DFT results

r2SCAN + SOC run on RhBa4SbO8 (Cmmm, no. 65), hole carriers (remark: The undoped crystal's own electrons and holes change the coefficient by 10 μV/K or more up to 10¹⁹ per cm³ at 600 K and up to 10²⁰ at 900 K, and the second set's often at heavier doping and lower temperature too. Those values, of which some even have their sign reversed, hang on the gap, and on giving electrons and holes the same relaxation time. r2SCAN usually makes a gap too narrow. HSE06 gives these bands a gap of 1.84 eV) finished: 900 K Seebeck coefficient when doped to 1e+18 carriers per cubic centimeter = -294 uV/K, 900 K Seebeck coefficient when doped to 1e+19 carriers per cubic centimeter = -277 uV/K, 900 K Seebeck coefficient when doped to 1e+20 carriers per cubic centimeter = 67 uV/K, 900 K Seebeck coefficient when doped to 1e+21 carriers per cubic centimeter = 195 uV/K